Task: estimate the HSE06 result for interstitial H next to interstitial N in diamond cubic Si (Fd-3m) (remark: shallow levels aren't counted).
Answer: energetically favoured charge state throughout the gap 0 e

Q: What does r2SCAN give for Ti3NbMn4 (Pmmm)?
A: The Ti–Mn nearest-neighbor distance is 2.59 Å and the Nb–Mn nearest-neighbor distance is 2.61 Å.

Task: estimate the MACE-MPA-0 (machine-learned potential) result for Si4C3Ge (P-43m) (+3% biaxial strain in the (001) plane).
Answer: energy relative to the unstrained structure 15.47 meV atom⁻¹ and mean in-plane normal stress in the tension-positive convention 6.382 GPa

Q: What does r²SCAN+rVV10 with HSE06 band edges give for cubic Sc₄C₃(100) on HfO₂(010) [Pbca]?
A: The valence band offset E_v(film) − E_v(substrate) is 5.32 eV and the conduction band offset E_c(film) − E_c(substrate) is 0.28 eV.

Q: What does PBEsol give for Pd4Zn2CdSn (P4/mmm)?
A: The lowest optical phonon frequency at Γ (imaginary shown as negative) is 58.55 cm^-1.

Task: estimate the r2SCAN result for the LiTiVO₄(110) surface (Imma).
Answer: r2SCAN molecular adsorption energy of NH₃ -1.03 eV

Task: estimate the r2SCAN result for KBOC (R3m).
Answer: E_f -2.56 eV/atom

Task: estimate the r2SCAN result for RuIrTe4 (P21/c).
Answer: DOS at E_F with SOC 0.66 per eV per atom

Q: What does r²SCAN+rVV10 give for glassy Zr₂₈.₂Ta₃La₂O₆₆.₈ (remark: a learned potential made the glass)?
A: The constant-volume specific heat (harmonic approximation, 100 K) is 0.167 kJ/(kg K), the constant-volume specific heat (harmonic approximation, 150 K) is 0.261 kJ/(kg K), the constant-volume specific heat (harmonic approximation, 200 K) is 0.334 kJ/(kg K), the constant-volume specific heat (harmonic approximation, 250 K) is 0.387 kJ/(kg K), the constant-volume specific heat (harmonic approximation, 300 K) is 0.426 kJ/(kg K) and the constant-volume specific heat (harmonic approximation, 400 K) is 0.474 kJ/(kg K).

Task: estimate the r²SCAN+rVV10 result for Bi₆SnTe₁₀ (R3̄m).
Answer: G-modulus 19.4 GPa, E 48.2 GPa, Poisson ratio 0.24, crystallographic density D_x 7.48 g/cc, hydrostatic bulk modulus 29.2 GPa and elastic anisotropy (universal index) 1.7

Task: estimate the r²SCAN+rVV10 result for cubic SrF₂(111) on trigonal CaZn₂P₂(0001).
Answer: work of interfacial separation 0.841 J m-2, closest atomic contact across the interface 2.15 Å and interface dipole Δ -1.30 eV

Task: estimate the r2SCAN result for RbAgBiF5 (C2/c).
Answer: hole mass 10° off [101] 2.2 m_0, b-axis hole mass m_h,b 2.3 m_0 and effective mass of holes in the [101̄] direction 4.7 m_0